First-principles data

r2SCAN run on ZrO2/crystalline W3ZrC4 interface, with 7 interfacial O atoms per nm² (remark: a learned potential made the glass; this method failed its lab check) finished: Φm,eff = 4.031 eV
r2SCAN run on HfO2/crystalline HfNbC2 interface, with 4.5 interfacial O atoms per nm² (remark: a learned potential made the glass; this method failed its lab check) finished: Φm,eff = 3.661 eV
r2SCAN run on Al2O3/Sr3Si interface (remark: a learned potential made the glass; this method failed a lab check: effective work function on HfO₂) finished: Φm,eff = 3.340 eV
r2SCAN run on Zr3Fe on amorphous HfO2 (remark: a learned potential made the glass; this method failed a lab check: effective work function on HfO₂) finished: Φm,eff = 3.501 eV
r2SCAN run on crystalline Ni3Nb on amorphous Al2O3 (remark: a learned potential made the glass; this method failed its lab check) finished: Φm,eff = 4.139 eV
r2SCAN run on ZrO2/largely disordered Be3Ni interface, with 4.5 interfacial O atoms per nm² (remark: a learned potential made the glass; this method failed its lab check) finished: Φm,eff = 3.627 eV
r2SCAN run on ZrO2/crystalline Hf3NbN4 interface (remark: a learned potential made the glass; this method failed its lab check) finished: Φm,eff = 3.486 eV
r2SCAN run on SiO2/Sb3Mo interface (remark: a learned potential made the glass) finished: Φm,eff = 4.49 eV, separated-electrode WF = 4.38 eV, unrelaxed Wad = 0.062 J m⁻²
r2SCAN run on SiO2/Ag3Sr interface (remark: a learned potential made the glass) finished: Φm,eff = 2.940 eV, separated-electrode WF = 2.473 eV
r2SCAN run on Ni3Pt on amorphous SiO2 (remark: a learned potential made the glass) finished: Φm,eff = 4.515 eV, separated-electrode WF = 4.736 eV, unrelaxed Wad = 0.681 J m⁻²
r2SCAN run on HfO2/Os interface (remark: a learned potential made the glass; this method failed a lab check: effective work function on HfO₂) finished: Φm,eff = 4.40 eV
r2SCAN run on HfO2/crystalline Nb3VN4 interface, with 4.5 interfacial O atoms per nm² (remark: a learned potential made the glass; this method failed its lab check) finished: Φm,eff = 4.956 eV
r2SCAN run on Al2O3/crystalline HfC interface, with 7 interfacial O atoms per nm² (remark: a learned potential made the glass; this method failed its lab check) finished: Φm,eff = 4.092 eV
r2SCAN run on BiMo on amorphous Al2O3 (remark: a learned potential made the glass; this method failed a lab check: effective work function on HfO₂) finished: Φm,eff = 4.340 eV
r2SCAN run on ZrO2/crystalline Mo3AlN4 interface, with 4.5 interfacial O atoms per nm² (remark: a learned potential made the glass; this method failed its lab check) finished: Φm,eff = 4.698 eV
r2SCAN run on Al2O3/Al3Ti interface (remark: a learned potential made the glass; this method failed a lab check: effective work function on HfO₂) finished: Φm,eff = 3.79 eV